Computed values

r2SCAN meta-GGA predicts that Pd4Pt4Ag (I4/mmm) has an electrons per atom (filled shells, Pd 4d) of 9.3, a band centre from the Fermi level (filled shells, Pd 4d) of -2.55 eV, an electrons per atom (filled shells, Pt 5d) of 9.0, a band centre from the Fermi level (filled shells, Pt 5d) of -3.03 eV, an electrons per atom (filled shells, Ag 4d) of 9.8 and a band centre from the Fermi level (filled shells, Ag 4d) of -4.18 eV.